Calculations on orthorhombic VNbO4 [#65] with vdW-DF2 (remark: other calculations of this phase find no net moment) yield a magnetic moment of 1.97 μB/formula unit. Calculations on LiMg2 [I4/mmm] with r2SCAN yield a total spin moment per formula unit of 0.00 μB. With PBEsol+SOC, we obtain for rhombohedral Pb2FeKO6 [#146] (remark: not the ground state) a magnetic moment per formula unit of 2.91 μB. Calculations on monoclinic Zn3K2O4 [#15] with r2SCAN yield a total magnetic moment of 0.00 μB/formula unit. With r2SCAN, we obtain for monoclinic VHfO4 [#14] a magnetic moment of 1.00 μB/formula unit. With r2SCAN+U, we obtain for beta-lithium vanadyl arsenate a magnetic moment per formula unit of 0.00 μB. With HSEsol, we obtain for TlBiTe2 [R-3m] a magnetic moment of 0.00 μB per formula unit. Calculations on rhombohedral aluminum arsenate (AlAsO4) [#148] with r2SCAN+rVV10 yield a total spin moment of 0.00 μB/formula unit. Calculations on rhombohedral Au2Ca2Ba3Te2 [#166] with r2SCAN+rVV10 yield a magnetic moment per formula unit of 0.00 μB. Calculations on orthorhombic lithium thiocyanate (LiSCN) [#62] with r2SCAN yield a magnetic moment of 0.00 μB per formula unit. With r2SCAN, we obtain for rhombohedral Ti2SiC3 [#160] (remark: the magnetic order is undecided) a magnetic moment of 0.22 μB per formula unit. Calculations on rhombohedral ScPdTe3 [#166] with r2SCAN+rVV10 yield a total magnetic moment of 0.00 μB per formula unit. With r2SCAN+rVV10, we obtain for monoclinic CoKS2 [#15] a net magnetic moment of 1.0 μB/formula unit. Calculations on trigonal GaCo3Fe2 [#164] with LDA yield a magnetic moment per formula unit of 9.19 μB. With PBEsol, we obtain for trigonal cobalt aluminide (CoAl) [#156] (remark: another spin order may be lower) a total magnetization of 0.95 μB per formula unit. Calculations on rhombohedral Na2SrC2O6 [#146] with r2SCAN yield a net magnetic moment of 0.00 μB/formula unit. With r2SCAN, we obtain for cubic OsTa [#221] a magnetic moment of 0.00 μB per formula unit. With PBE, we obtain for tetragonal GaRe2 [#139] a magnetic moment per formula unit of 0.00 μB. Calculations on monoclinic Bi3AuFe [#11] with PBEsol (remark: another spin order may be lower) yield a total magnetic moment of 1.75 μB/formula unit. With PBEsol, we obtain for FeNi2 [P2/m] a total magnetic moment of 3.94 μB/formula unit. With PBE, we obtain for Hf2TiVO8 [Cm] (remark: another spin order may be lower) a total spin moment per formula unit of 1.00 μB. Calculations on monoclinic In14Ba13OSe12 [#8] with r2SCAN+rVV10 yield a magnetic moment of 0.00 μB/formula unit. Calculations on cubic SnTi6Sb [#200] with r2SCAN yield a net magnetisation per formula unit of 6.21 μ_B. Calculations on K3Mn5Al2Ti2O18 [P1] with r2SCAN+rVV10 (remark: the magnetic order is undecided) yield a magnetic moment per formula unit of 0.00 μB.